Calculated properties

Cr3PbS5 (C2/m); DFT (r2SCAN); number of electrons in occupied 6s states per Pb atom: 1.9; lead 6s band centre (filled states only, Fermi level at zero): -8.53 eV; number of electrons in occupied 6p states per Pb atom: 1.8; number of electrons in occupied 3d states per Cr atom: 4.7; chromium 3d band centre (filled states only, Fermi level at zero): -3.32 eV; number of electrons in occupied 3p states per S atom: 4.7